formula	symmetry	case	theory	remark	variation of the total magnetic moment [Bohr magnetons]
monticellite (CaMgSiO4)	-	neutral Si vacancy, silicon chemical potential at its upper limit	r²SCAN	-	0.0
TiSe3 (titanium selenide)	P21/m, No. 11	neutral Ti vacancy, titanium chemical potential at its upper limit	r2SCAN+rVV10	ends as Se on Ti's site beside a vacancy of Se	0.0
K2NiF4-type La2NiO4	-	neutral O vacancy, 4c site (0, 0.5, 0), under O-rich conditions	r2SCAN+U	Another defect let the crystal relax to a form that is 4 meV per atom lower, so the crystal is unstable at 0 K, and these numbers are for the undistorted form	0.0
Ba3CrN3 (barium chromium nitride)	P63/m, No. 176	neutral Ba vacancy, barium chemical potential at its upper limit	r²SCAN	-	0.0